At the DFT-PBE level, tetragonal Ca<sub>4</sub>Eu<sub>2</sub>Mg<sub>3</sub> in I4/mcm shows a formation energy of -0.03 eV per atom.

At the rev-vdW-DF2 level, K2PdCl4 in P4/mmm shows a formation energy of -1.55 eV per atom. In the lab, K2PdCl4 (P4/mmm) shows a formation enthalpy of -259 kcal/mol.